Computed values

r2SCAN with HSE06 band edges run on Bi6ZnO7(PO4)2 in C2, V_O center, Wyckoff 4c, x = 0.03, y = 0.23, z = 0.16 (remark: further charges may be stable) finished: E_ZPL (hole capture, initial charge 0) = 2.53 eV, Franck–Condon relaxation energy on hole trapping by the 0 charge state = 1.14 eV, average phonon energy for hole capture in charge state 0 = 34 meV, lower bound on the Huang–Rhys factor S for hole capture in charge state 0 = 33.1, classical nonradiative hole-trapping barrier (defect charge 0 before capture) = 0.42 eV, PL band maximum ħω_max for radiative capture of a VBM hole in charge state 0 = 1.38 eV